Calculated properties

Q: What does HSE06 with spin–orbit coupling give for orthorhombic CaO₆Pt₃ (Cmmm, #65)?
A: The undoped thermopower at 600 K with ∇T along a is -984 uV/K, the undoped thermopower at 900 K with ∇T along a is -718 uV/K, the Sb (undoped, 600 K) is -1009 uV/K, the Sb (undoped, 900 K) is -744 uV/K, the Seebeck tensor component Scc at 600 K without doping is 833 uV/K and the Seebeck tensor component Scc at 900 K without doping is 551 uV/K.

Task: estimate the HSE06 with spin–orbit coupling result for tetragonal SeSiTh (I4/mmm, #139).
Answer: undoped Seebeck coefficient at room temperature 22 uV/K

Q: What does r2SCAN with spin–orbit coupling give for orthorhombic Al₂Ca₅P₆ (Pbam, #55) (remark: The undoped crystal's own electrons and holes change the coefficient by 10 μV/K or more up to 10¹⁹ per cm³ at 900 K, and the second set's often at heavier doping and lower temperature too. Those values hang on the gap, and on giving electrons and holes the same relaxation time. r2SCAN usually makes a gap too narrow. HSE06 gives these bands a gap of 1.19 eV)?
A: The undoped Seebeck coefficient at 600 K is -72 uV/K and the undoped Seebeck coefficient at 900 K is -21 uV/K.

Q: What does HSE06 with spin–orbit coupling give for rhombohedral Al₆Ge₅ (R3̄c, #167)?
A: The undoped thermopower at 600 K with ∇T along a is -135 uV/K, the undoped thermopower at 900 K with ∇T along a is -111 uV/K, the Seebeck tensor component Scc at 600 K without doping is -500 uV/K and the Seebeck tensor component Scc at 900 K without doping is -210 uV/K.

Q: What does r2SCAN with spin–orbit coupling give for tetragonal BaCdFP (P4/nmm, #129)?
A: The undoped thermopower at 900 K with ∇T along a is -279 uV/K and the Seebeck tensor component Scc at 900 K without doping is -839 uV/K.

Task: estimate the r2SCAN with spin–orbit coupling result for BaCdSb2 (I4/mmm) (remark: The undoped crystal's own electrons and holes change the coefficient by 10 μV/K or more up to 10²⁰ per cm³ at 300 K, up to 10²¹ at 600 K and up to 10²¹ at 900 K, and the second set's often at heavier doping and lower temperature too. Those values, of which some even have their sign reversed, hang on the overlap, and on giving electrons and holes the same relaxation time. r2SCAN can close a real gap).
Answer: undoped thermopower at room temperature with ∇T along a -1 uV/K

Task: estimate the r2SCAN with spin–orbit coupling result for orthorhombic FePTa (Pnma, #62) (remark: The undoped crystal's own electrons and holes change the coefficient by 10 μV/K or more up to 10²¹ per cm³ at 300 K, up to 10²¹ at 600 K and up to 10²¹ at 900 K, and the second set's often at heavier doping and lower temperature too. Those values, of which some even have their sign reversed, hang on the overlap, and on giving electrons and holes the same relaxation time. r2SCAN can close a real gap. HSE06 gives these bands no gap).
Answer: Seebeck tensor component Scc at room temperature without doping 3 uV/K, Seebeck tensor component Scc at 600 K without doping 8 uV/K and Seebeck tensor component Scc at 900 K without doping 16 uV/K

Q: What does r2SCAN with spin–orbit coupling give for tetragonal O₃W (P4/nmm, #129) (remark: The undoped crystal's own electrons and holes change the coefficient by 10 μV/K or more up to 10¹⁸ per cm³ at 600 K and up to 10¹⁹ at 900 K, and the second set's often at heavier doping and lower temperature too. Those values, of which some even have their sign reversed, hang on the gap, and on giving electrons and holes the same relaxation time. r2SCAN usually makes a gap too narrow. HSE06 gives these bands a gap of 1.70 eV)?
A: The undoped Seebeck coefficient at 600 K is -562 uV/K and the undoped Seebeck coefficient at 900 K is -384 uV/K.

Task: estimate the r2SCAN with spin–orbit coupling result for monoclinic P₂PtS₆ (C2, #5) (remark: The undoped crystal's own electrons and holes change the coefficient by 10 μV/K or more up to 10¹⁸ per cm³ at 900 K, and the second set's often at heavier doping and lower temperature too. Those values hang on the gap, and on giving electrons and holes the same relaxation time. r2SCAN usually makes a gap too narrow. HSE06 gives these bands a gap of 1.85 eV).
Answer: undoped Seebeck coefficient at 600 K -256 uV/K and undoped Seebeck coefficient at 900 K -212 uV/K

Task: estimate the HSE06 with spin–orbit coupling result for rhombohedral Bi₃In₃S₈ (R3̄m, #166).
Answer: undoped Seebeck coefficient at room temperature -4 uV/K, undoped Seebeck coefficient at 600 K -7 uV/K and undoped Seebeck coefficient at 900 K -9 uV/K

Q: What does r2SCAN with spin–orbit coupling give for rhombohedral PrTe₂Tl (R3̄m, #166) (remark: The undoped crystal's own electrons and holes change the coefficient by 10 μV/K or more up to 10¹⁸ per cm³ at 900 K, and the second set's often at heavier doping and lower temperature too. Those values hang on the gap, and on giving electrons and holes the same relaxation time. r2SCAN usually makes a gap too narrow. In the DFT code and without spin-orbit coupling, HSE06 gives these bands a gap of 0.95 eV)?
A: The undoped Seebeck coefficient at 600 K is 202 uV/K and the undoped Seebeck coefficient at 900 K is 122 uV/K.

Q: What does HSE06 with spin–orbit coupling give for BiTeSe (C2/m)?
A: The thermoelectric power of the undoped crystal along its lowest-resistivity direction at room temperature is 94 uV/K, the thermoelectric power of the undoped crystal along its lowest-resistivity direction at 600 K is 131 uV/K, the thermoelectric power of the undoped crystal along its lowest-resistivity direction at 900 K is -178 uV/K, the intrinsic Seebeck coefficient along the second most conductive axis at room temperature is -49 uV/K, the intrinsic Seebeck coefficient along the second most conductive axis at 600 K is -138 uV/K and the intrinsic Seebeck coefficient along the second most conductive axis at 900 K is 132 uV/K.

Task: estimate the r2SCAN with spin–orbit coupling result for Ga3AsSe3 (Cm) (remark: The undoped crystal's own electrons and holes change the coefficient by 10 μV/K or more up to 10¹⁸ per cm³ at 900 K, and the second set's often at heavier doping and lower temperature too. Those values hang on the gap, and on giving electrons and holes the same relaxation time. r2SCAN usually makes a gap too narrow. HSE06 gives these bands a gap of 1.31 eV).
Answer: thermoelectric power of the undoped crystal along its lowest-resistivity direction at 600 K -220 uV/K, thermoelectric power of the undoped crystal along its lowest-resistivity direction at 900 K -144 uV/K, intrinsic Seebeck coefficient along the second most conductive axis at 600 K -675 uV/K, intrinsic Seebeck coefficient along the second most conductive axis at 900 K -497 uV/K, intrinsic S at T = 600 K along the principal axis with the smallest σ -617 uV/K and intrinsic S at T = 900 K along the principal axis with the smallest σ -440 uV/K

Task: estimate the r2SCAN with spin–orbit coupling result for LaCuSnSe3 (P21/m) (remark: The undoped crystal's own electrons and holes change the coefficient by 10 μV/K or more up to 10¹⁸ per cm³ at 900 K, and the second set's often at heavier doping and lower temperature too. Those values hang on the gap, and on giving electrons and holes the same relaxation time. r2SCAN usually makes a gap too narrow).
Answer: undoped Seebeck coefficient at 600 K -196 uV/K and undoped Seebeck coefficient at 900 K -200 uV/K

Task: estimate the r2SCAN with spin–orbit coupling result for hexagonal AgAl₂CuO₄ (P6̄m2, #187) (remark: The undoped crystal's own electrons and holes change the coefficient by 10 μV/K or more up to 10¹⁸ per cm³ at 900 K, and the second set's often at heavier doping and lower temperature too. Those values hang on the gap, and on giving electrons and holes the same relaxation time. r2SCAN usually makes a gap too narrow. HSE06 gives these bands a gap of 2.34 eV).
Answer: undoped Seebeck coefficient at 900 K -242 uV/K

Task: estimate the r2SCAN with spin–orbit coupling result for orthorhombic Cd₃O₄Zn (Cmmm, #65) (remark: The undoped crystal's own electrons and holes change the coefficient by 10 μV/K or more up to 10¹⁹ per cm³ at 300 K, up to 10²⁰ at 600 K and up to 10²⁰ at 900 K, and the second set's often at heavier doping and lower temperature too. Those values, of which some even have their sign reversed, hang on the gap, and on giving electrons and holes the same relaxation time. r2SCAN usually makes a gap too narrow. HSE06 gives these bands a gap of 0.92 eV).
Answer: Seebeck tensor component Scc at room temperature without doping -153 uV/K, Seebeck tensor component Scc at 600 K without doping -76 uV/K and Seebeck tensor component Scc at 900 K without doping -50 uV/K

Task: estimate the r2SCAN with spin–orbit coupling result for AgCd2AlO4 (I-42m) (remark: The undoped crystal's own electrons and holes change the coefficient by 10 μV/K or more up to 10¹⁸ per cm³ at 300 K, up to 10²⁰ at 600 K and up to 10²⁰ at 900 K, and the second set's often at heavier doping and lower temperature too. Those values, of which some even have their sign reversed, hang on the gap, and on giving electrons and holes the same relaxation time. r2SCAN usually makes a gap too narrow. HSE06 gives these bands a gap of 1.34 eV).
Answer: undoped thermopower at room temperature with ∇T along a -259 uV/K, undoped thermopower at 600 K with ∇T along a -126 uV/K, undoped thermopower at 900 K with ∇T along a -99 uV/K, Seebeck tensor component Scc at room temperature without doping -406 uV/K, Seebeck tensor component Scc at 600 K without doping -222 uV/K and Seebeck tensor component Scc at 900 K without doping -175 uV/K

Q: What does HSE06 with spin–orbit coupling give for tetragonal AgCuO₄Sr₂ (P4/mmm, #123)?
A: The undoped thermopower at room temperature with ∇T along a is 16 uV/K, the undoped thermopower at 600 K with ∇T along a is 30 uV/K, the undoped thermopower at 900 K with ∇T along a is 39 uV/K, the Seebeck tensor component Scc at room temperature without doping is -19 uV/K, the Seebeck tensor component Scc at 600 K without doping is -34 uV/K and the Seebeck tensor component Scc at 900 K without doping is -42 uV/K.

Task: estimate the HSE06 with spin–orbit coupling result for orthorhombic AlCuSTe (I2₁2₁2₁, #24).
Answer: undoped thermopower at 900 K with ∇T along a -294 uV/K, Sb (undoped, 900 K) -334 uV/K and Seebeck tensor component Scc at 900 K without doping -800 uV/K

Task: estimate the r2SCAN with spin–orbit coupling result for YCuHfS4 (Imma) (remark: The undoped crystal's own electrons and holes change the coefficient by 10 μV/K or more up to 10¹⁹ per cm³ at 600 K and up to 10²⁰ at 900 K, and the second set's often at heavier doping and lower temperature too. Those values, of which some even have their sign reversed, hang on the gap, and on giving electrons and holes the same relaxation time. r2SCAN usually makes a gap too narrow. HSE06 gives these bands a gap of 0.99 eV).
Answer: undoped thermopower at room temperature with ∇T along a 49 uV/K, undoped thermopower at 600 K with ∇T along a -23 uV/K, undoped thermopower at 900 K with ∇T along a -62 uV/K, Sb (undoped, 300 K) -433 uV/K, Sb (undoped, 600 K) -217 uV/K and Sb (undoped, 900 K) -147 uV/K

Task: estimate the HSE06 with spin–orbit coupling result for tetragonal Ba₂N₄TiZr (P4mm, #99).
Answer: undoped Seebeck coefficient at 900 K -446 uV/K

Q: What does r2SCAN with spin–orbit coupling give for tetragonal AgDyTe₂ (P4̄2₁m, #113) (remark: The undoped crystal's own electrons and holes change the coefficient by 10 μV/K or more up to 10¹⁸ per cm³ at 900 K, and the second set's often at heavier doping and lower temperature too. Those values hang on the gap, and on giving electrons and holes the same relaxation time. r2SCAN usually makes a gap too narrow. In the DFT code and without spin-orbit coupling, HSE06 gives these bands a gap of 1.42 eV)?
A: The undoped Seebeck coefficient at 600 K is 126 uV/K and the undoped Seebeck coefficient at 900 K is 66 uV/K.

Task: estimate the r2SCAN with spin–orbit coupling result for Hg2CdS3 (Cmc21) (remark: The undoped crystal's own electrons and holes change the coefficient by 10 μV/K or more up to 10¹⁸ per cm³ at 600 K and up to 10¹⁹ at 900 K, and the second set's often at heavier doping and lower temperature too. Those values, of which some even have their sign reversed, hang on the gap, and on giving electrons and holes the same relaxation time. r2SCAN usually makes a gap too narrow. HSE06 gives these bands a gap of 1.02 eV).
Answer: Seebeck tensor component Scc at room temperature without doping -643 uV/K, Seebeck tensor component Scc at 600 K without doping -308 uV/K and Seebeck tensor component Scc at 900 K without doping -202 uV/K

Task: estimate the HSE06 with spin–orbit coupling result for cubic BaPdSi (P2₁3, #198).
Answer: undoped Seebeck coefficient at room temperature 8 uV/K, undoped Seebeck coefficient at 600 K 16 uV/K and undoped Seebeck coefficient at 900 K 22 uV/K